Calculated properties

| formula | space group | system | method | remark | result |
|---|---|---|---|---|---|
| SrAl2O4 | P63 | at 300 K | r2SCAN | - | cubic anharmonic force as a percentage of the harmonic force at classical thermal displacements 15; percentage contribution of four-phonon processes to the scattering of heat-carrying phonons 16; percentage contribution of tunneling to thermal conductivity 50 |
| CuMnCrS4 | Imma | - | r2SCAN | - | G-modulus 43.7 GPa; Young's modulus (Y) 113 GPa; Poisson's ratio 0.30; calculated density 4.16 g/cm³; bulk modulus −V(∂P/∂V) 92.9 GPa; universal anisotropy index (5G_V/G_R + K_V/K_R − 6) 0.09 |
| NASICON-type RbZr₂(PO₄)₃ | - | - | r2SCAN | - | mean atomic volume 14.9 A^3/atom |
| Cu3NbSe4 | I-42m | - | PET-OMat-S (machine-learned potential) | - | G_Hill 14.65 GPa; aggregate Young's modulus Y (VRH) 40.87 GPa; elastic stiffness coefficient c11 77.58 GPa; elastic stiffness coefficient c12 58.17 GPa; elastic stiffness coefficient c13 57.61 GPa; elastic stiffness coefficient c33 78.39 GPa |
| Bi2NiGaO6 | R3 | at 300 K | r2SCAN+U | - | ω at 50% κ_ph accumulation (100 nm grains) 54 cm-1; ω at 90% κ_ph accumulation (100 nm grains) 189 cm-1 |
| a-Zr–Si–O (16.7 at.% Zr, 16.7 at.% Si and 66.7 at.% O) | - | La_Zr defect | HSE06 | this method missed its lab check; a learned potential made the glass | σ[ε_vert(0→-1) − E_VBM] over sites 0.15 eV; σ[ε_vert(-1→0) − E_VBM] over sites 0.06 eV |
| Na₂Te₂O₅ | C2/c | N_O defect, site 8f at 0.15 0.5 0.25 | r2SCAN with HSE06 band edges | further charges may be stable | ZPL (e⁻ capture at q = 0) 3.14 eV; structural relaxation energy after a defect of charge 0 captures an electron 1.08 eV; average phonon energy for electron capture in charge state 0 48 meV; HR factor S, lower limit (e⁻ capture, charge state 0) 22.5; emission peak energy for radiative electron capture in charge state 0 2.07 eV |
| Ta₃WMn₄ | Im3̄m | double counting: fixed, bands: pbesol, kelvin: 600 | PBEsol+DMFT at 600 K with a fixed double counting, paramagnetic | - | paramagnetic DMFT band gap 0.0 eV; DMFT mass enhancement 1.20; Sommerfeld constant per formula unit calculated within DMFT 9.2 mJ/(mol K²); largest persistent on-site moment along one axis in the paramagnetic DMFT solution 0.18 μB; largest instantaneous local magnetic moment along one axis from DMFT 1.78 μB |
| Zn₄P₆N₁₂Se | I4̄3m | mobile holes (h⁺) | HSE06 + SOC | - | thermopower at 900 K for a doping level of 1e+18 cm⁻³ 884 uV/K; thermopower at 900 K for a doping level of 1e+19 cm⁻³ 686 uV/K; thermopower at 900 K for a doping level of 1e+20 cm⁻³ 488 uV/K; thermopower at 900 K for a doping level of 1e+21 cm⁻³ 290 uV/K |
| La₄Co₃C₅ | C2/m | - | r2SCAN | - | elastic constant C44 21.7 GPa; elastic constant C55 54.5 GPa; elastic constant C66 19.0 GPa; elastic constant C15 -16.4 GPa; elastic constant C25 11.6 GPa; elastic constant C35 4.8 GPa |
| Ag₂Zr(SeO₃)₂F₂ | Cmce | Hᵢ defect | HSE06 | - | (+/−) CTL above the VBM 2.86 eV; (+/−) CTL below the CBM 0.90 eV |
| YZr₂Rh₂ | I4/mmm | - | r2SCAN | - | electric field gradient V_zz at Rh -7.45 ×10²¹ V/m²; electric field gradient asymmetry η at the rhodium nucleus 0.00 |